Computed values

[PBEsol] face-centered cubic platinum: mean density of states in a window of roughly ±0.2 eV centred on EF = 1.778 states/eV per atom, average electron speed at the Fermi level = 4.310 10⁵ m/s, GH = 67.68 GPa, Young's modulus E in the Hill approximation = 188.4 GPa, single-crystal elastic constant C11 = 360.5 GPa, single-crystal elastic constant C12 = 255.5 GPa [lab value: shear modulus 62 GPa, Young's modulus 168 GPa (fcc), C11 347 GPa (fcc), C12 250.7 GPa (fcc, 298 K)]
[r²SCAN] gamma-ZrH in P42/mmc: mean density of states in a window of roughly ±0.2 eV centred on EF = 0.437 states/eV per atom, average electron speed at the Fermi level = 3.452 10⁵ m/s, direction-averaged Drude plasma frequency = 3.900 eV, in-plane Drude plasma frequency = 3.181 eV, c-axis Drude plasma frequency = 5.040 eV, direction-averaged ρλ = 14.24 10⁻¹⁶ Ω m²
[PBE+D3(BJ)] TiSTe in P3m1, #156, two-dimensional crystal, number of layers: 2: mean density of states in a window of roughly ±0.2 eV centred on EF = 0.444 states/eV per atom
[r²SCAN] L12 Cu3Pt (remark: doubtful): mean density of states in a window of roughly ±0.2 eV centred on EF = 0.413 states/eV per atom, average electron speed at the Fermi level = 5.681 10⁵ m/s
[LDA] In2IrLi in Fm-3m, #225: mean density of states in a window of roughly ±0.2 eV centred on EF = 0.347 states/eV per atom, average electron speed at the Fermi level = 9.325 10⁵ m/s, GH = 45.19 GPa, Young's modulus E in the Hill approximation = 121.6 GPa, single-crystal elastic constant C11 = 156.1 GPa, single-crystal elastic constant C12 = 119.0 GPa
[PBE] ZrTiN2 in P-6m2, #187, lattice fixed to that of HfZrN2: mean density of states in a window of roughly ±0.2 eV centred on EF = 0.330 states/eV per atom
[PBEsol] Sc2BC2 in I4/mmm, #139: mean density of states in a window of roughly ±0.2 eV centred on EF = 0.364 states/eV per atom
[PBEsol] MoC2 in P6/mmm, on the lattice of MoB2: mean density of states in a window of roughly ±0.2 eV centred on EF = 0.685 states/eV per atom, average electron speed at the Fermi level = 6.238 10⁵ m/s
[r²SCAN] iridium oxide in P42/mnm, #136, 3 GPa: mean density of states in a window of roughly ±0.2 eV centred on EF = 0.465 states/eV per atom
[LDA] CaZn5 in P6/mmm, on the lattice of YZn5: mean density of states in a window of roughly ±0.2 eV centred on EF = 0.323 states/eV per atom
[r²SCAN] YTiGe in P4/nmm (remark: doubtful: the average over energy may be far from the value at the Fermi level itself, and can even change the other way): mean density of states in a window of roughly ±0.2 eV centred on EF = 0.921 states/eV per atom
[r²SCAN] NbW in Pm-3m, #221: mean density of states in a window of roughly ±0.2 eV centred on EF = 0.608 states/eV per atom
[PBEsol] MoNb in P21/m, #11: mean density of states in a window of roughly ±0.2 eV centred on EF = 0.621 states/eV per atom, average electron speed at the Fermi level = 6.552 10⁵ m/s, GH = 82.60 GPa, Young's modulus E in the Hill approximation = 221.3 GPa, direction-averaged Drude plasma frequency = 7.997 eV, direction-averaged ρλ = 6.600 10⁻¹⁶ Ω m²
[PBEsol] delta-tungsten mononitride in P-6m2, #187: mean density of states in a window of roughly ±0.2 eV centred on EF = 0.492 states/eV per atom, average electron speed at the Fermi level = 7.331 10⁵ m/s, GH = 180.8 GPa, Young's modulus E in the Hill approximation = 472.5 GPa, single-crystal elastic constant C11 = 687.1 GPa, single-crystal elastic constant C12 = 209.9 GPa [lab value: WN (phase not stated): Young's modulus 390 GPa (single crystal)]
[PBEsol] TaMoC2 in P-3m1, #164, lattice fixed to that of MoVC2: mean density of states in a window of roughly ±0.2 eV centred on EF = 0.508 states/eV per atom, average electron speed at the Fermi level = 4.277 10⁵ m/s, direction-averaged Drude plasma frequency = 5.482 eV, in-plane Drude plasma frequency = 5.547 eV, c-axis Drude plasma frequency = 5.350 eV, direction-averaged ρλ = 7.952 10⁻¹⁶ Ω m²
[LDA] Heusler SnNi2Lu in Fm-3m, #225: mean density of states in a window of roughly ±0.2 eV centred on EF = 0.619 states/eV per atom, average electron speed at the Fermi level = 4.042 10⁵ m/s
[PBE+D4] fluorite-type Ga2Au, uniaxial [001] strain of +1.5%: mean density of states in a window of roughly ±0.2 eV centred on EF = 0.312 states/eV per atom, average electron speed at the Fermi level = 11.04 10⁵ m/s, strain energy per atom = 0.667 meV per atom, uniaxial stress σ (positive in tension) = 0.719 GPa
[PW91] InTi2Ge in P63/mmc, #194: mean density of states in a window of roughly ±0.2 eV centred on EF = 0.623 states/eV per atom
[r²SCAN] Ga2Nb in P6/mmm, #191: mean density of states in a window of roughly ±0.2 eV centred on EF = 0.500 states/eV per atom, average electron speed at the Fermi level = 4.643 10⁵ m/s
[WC] TiWN in R3m, #160: mean density of states in a window of roughly ±0.2 eV centred on EF = 0.553 states/eV per atom, average electron speed at the Fermi level = 4.052 10⁵ m/s
[PBE] rock-salt LaP in Fm-3m, +1.5% uniaxial strain along [001]: mean density of states in a window of roughly ±0.2 eV centred on EF = 0.101 states/eV per atom
[PBEsol] TaTiC2 in Pmmn, #59, uniaxial [100] strain of +1.6%: mean density of states in a window of roughly ±0.2 eV centred on EF = 0.297 states/eV per atom, strain energy per atom = 4.365 meV per atom, uniaxial stress σ (positive in tension) = 8.166 GPa
[LDA] (001)-oriented FeAgAs surface in P4/nmm, #129, 12.2 Å thick film (remark: doubtful): mean density of states in a window of roughly ±0.2 eV centred on EF = 0.477 states/eV per atom
[LDA] PtCu2W in P4/mmm, #123, lattice fixed to that of WMo2Pt: mean density of states in a window of roughly ±0.2 eV centred on EF = 1.404 states/eV per atom, average electron speed at the Fermi level = 2.465 10⁵ m/s